DFT results

formula & functional & remark & result \\
\hline
Al$_2$O$_3$/crystalline NbAlC$_2$ interface, with 2 O/nm² at the interface & r2SCAN with HSE06 band edges & a learned potential made the glass; doubtful & p-SBH 4.726 eV \\
P$\bar{3}$m1 Co$_2$AlSi$_2$(0001)/R$\bar{3}$m KBiS$_2$(11$\bar{2}$0) contact & r2SCAN+rVV10 with HSE06 band edges & this method failed a lab check: a barrier's change between two metals on one substrate & p-SBH 1.38 eV \\
GaN–Zr$_{0.8}$Ba$_{0.2}$O$_{1.1}$N$_{0.47}$ interface & r2SCAN with hybrid band edges & a learned potential made the glass & valence band step from Zr$_{0.8}$Ba$_{0.2}$O$_{1.1}$N$_{0.47}$ to GaN -0.146 eV \\
largely disordered Ni3Ca on amorphous HfO2 & r2SCAN with HSE06 band edges & a learned potential made the glass; doubtful & p-SBH 4.247 eV \\
ZrO$_2$/crystalline W$_3$Mg interface & r2SCAN with HSE06 band edges & a learned potential made the glass; doubtful & p-SBH 4.051 eV \\
4H-SiC–Si$_{0.7}$Y$_{0.3}$O$_{1.85}$ interface & r2SCAN with hybrid band edges & a learned potential made the glass & valence band step from Si$_{0.7}$Y$_{0.3}$O$_{1.85}$ to 4H-SiC 2.711 eV \\
HfSiO$_4$/crystalline Pt$_3$V interface, with 4.5 O/nm² at the interface & r2SCAN with HSE06 band edges & a learned potential made the glass; doubtful & p-SBH 3.058 eV \\
P6$_3$/mmc Ho(0001)/Cmm2 V$_2$MoO$_8$(010) contact & r2SCAN+rVV10 with HSE06 band edges & this method failed a lab check: a barrier's change between two metals on one substrate; 4f levels left out & p-SBH 2.38 eV \\
GaN–Ta$_{0.9}$Hf$_{0.1}$O$_{2.45}$ interface & r2SCAN with hybrid band edges & a learned potential made the glass & valence band step from Ta$_{0.9}$Hf$_{0.1}$O$_{2.45}$ to GaN 1.128 eV \\
GaN–B$_{0.6}$Hf$_{0.4}$O$_{1.7}$ interface & r2SCAN with hybrid band edges & a learned potential made the glass & valence band step from B$_{0.6}$Hf$_{0.4}$O$_{1.7}$ to GaN 1.706 eV \\
GaN–Zn$_{0.6}$Hf$_{0.4}$O$_{1.4}$ interface & r2SCAN with hybrid band edges & a learned potential made the glass & valence band step from Zn$_{0.6}$Hf$_{0.4}$O$_{1.4}$ to GaN 0.688 eV \\
ZrO$_2$/HfPd interface & r2SCAN with HSE06 band edges & a learned potential made the glass; doubtful & p-SBH 4.13 eV \\
Al$_2$O$_3$/Mo$_3$Au interface & r2SCAN with HSE06 band edges & a learned potential made the glass; doubtful & p-SBH 4.121 eV \\
HfSiO$_4$/crystalline Ru$_3$Pt interface & r2SCAN with HSE06 band edges & a learned potential made the glass; doubtful & p-SBH 3.572 eV \\
amorphous Mg0.6Sr0.4O1 on 4H-SiC & r2SCAN with hybrid band edges & a learned potential made the glass & valence band step from Mg$_{0.6}$Sr$_{0.4}$O$_1$ to 4H-SiC 2.009 eV \\
HfO$_2$/crystalline WAlN$_2$ interface, with 4.5 O/nm² at the interface & r2SCAN with HSE06 band edges & a learned potential made the glass; doubtful & p-SBH 3.80 eV \\